First-principles data

MACE-MPA-0 (machine-learned potential) run on Sn₇Si₂C₃ [P3m1, no. 156] finished: unit-cell volume = 261.7 Å³, number of atoms in the cell = 12